Computed values

- HfMoGa2 [#62]: r2SCAN reflectance (450 nm) 51 %, reflectance (550 nm) 49 %, reflectance (633 nm) 50 %, reflectance (650 nm) 50 %
- NbO2 [#88], neutral O vacancy (VO), Wyckoff site 16f, x = 0.11, y = 0.39, z = 0.49, O-rich chemical potential: r2SCAN change of net moment 0.0 μB
- Sc2TiO5 [#36]: r2SCAN (remark: signs depend on the cell's orientation) ions' part of the Pockels coefficient (r51) -3.21 pm/V, ions' part of the Pockels coefficient (r33) -0.98 pm/V, ions' part of the Pockels coefficient (r13) -0.51 pm/V, ions' part of the Pockels coefficient (r42) 0.22 pm/V, ions' part of the Pockels coefficient (r23) -0.17 pm/V
- CrN6H18I7 [C2/m]: r2SCAN+U+rVV10 field gradient Vzz (Cr) -1.13 ×10²¹ V/m², field gradient's asymmetry (Cr) 0.17, quadrupole coupling size (Cr) 4.08 MHz, highest NQR line (Cr) 2.05 MHz
- Pt8Ga [#139]: r2SCAN shear modulus 65.1 GPa, Young's modulus 180 GPa, Poisson ratio 0.38, density 19.9 g/cm³, hydrostatic bulk modulus 260 GPa, universal anisotropy index 0.52
- ErMo2SbO9 [#15]: r2SCAN nearest neighbours (Mo–O) 1.73 Å, nearest neighbours (Sb–O) 1.99 Å, nearest neighbours (Er–O) 2.27 Å
- Ag3PO4 [#31]: r2SCAN shifted to the HSE06 gap calculated onset above band gap 0.69 eV, onset of direct absorption at 10 per μm 4.28 eV, direct absorption at 589 nm 0.083 per μm, efficiency of an ideal solar cell 0.5 μm thick by direct absorption 10.5 %
- Sr6TeSe5 [#12]: r2SCAN+rVV10 mean Bader basin volume (Sr) 19.7 Å³, mean Bader basin volume (Te) 49.3 Å³, mean Bader basin volume (Se) 42.0 Å³
- Bi2WO6 [#36], free carriers (electrons): r2SCAN+SOC Seebeck coefficient at 600 K (doping 1e+18 per cm³) -602 μV/K, Seebeck coefficient at 600 K (doping 1e+19 per cm³) -404 μV/K, Seebeck coefficient at 600 K (doping 1e+20 per cm³) -208 μV/K
- MgAuZn2 [P4/mmm]: HSE06 lowest optical phonon at the zone centre (negative if imaginary) 80.76 cm⁻¹
- Y3Au2Al [#123], (0 0 1) surface plane, Au-terminated, with Y beneath: r2SCAN work function 4.34 eV
- Sr2PtZn [#160]: LDA volume 30.1 Å³/atom
- Sc3Pd12Sn [#123]: r2SCAN interband ε2 (3 eV) 13, interband ε2 (5 eV) 7.2
- sarcopside Fe3(PO4)2 [#14]: r2SCAN+U and HSE06 electronic permittivity 3.01, ionic permittivity 4.22, refractive index 1.73, birefringence 0.068, reflectance below the gap 0.072, electronic polarisability 14.5 Å³ per formula unit [lab value: refractive index 1.675 (sarcopside, at 589 nm, least principal value, natural mineral)]
- Mn3Al10 [P63/mmc]: r2SCAN states at the Fermi level 0.33 per eV per atom
- Mn8N [#136]: r2SCAN mean Bader basin volume (Mn) 14.0 Å³, mean Bader basin volume (N) 10.5 Å³
- Fm-3m Pb(111) on P-3m1 CaZn2P2(0001): r2SCAN+rVV10 (remark: this method failed a lab check: work of separation) work of separation 0.715 J/m²
- NaOsF6 [#225]: r2SCAN nearest neighbours (Os–F) 1.89 Å, nearest neighbours (Na–F) 2.27 Å
- Li4NBr [#166]: r2SCAN shifted to the HSE06 gap refractive index at long wavelengths 1.96, electronic permittivity 3.85, refractive index at 589 nm 2.06, birefringence at long wavelengths 0.065, birefringence at 589 nm 0.064, Abbe number 13
- SrAgZn2 [#160]: r2SCAN resistivity times mean free path along worst axis 28.0 ×10⁻¹⁶ Ω m²
- ordered ScInSe0.5S2.5 [#8]: PET-OMat-S+D3(BJ) (machine-learned potential) (remark: without LO-TO splitting) highest zone-center phonon 374 cm-1
- SrIr3Al2 [#191]: PBEsol calculated band gap 0.00 eV
- ordered Ga0.2Al0.8As [#160], (11-20) surface plane: r2SCAN surface ionization energy 5.52 eV
- Ba2BiAs2 [Cmmm]: r2SCAN+rVV10 field gradient Vzz (Ba) 5.37 ×10²¹ V/m², field gradient's asymmetry (Ba) 0.22, quadrupole coupling size (Ba) 30.7 MHz, highest NQR line (Ba) 15.5 MHz, field gradient Vzz (Bi) 139 ×10²¹ V/m², field gradient's asymmetry (Bi) 0.18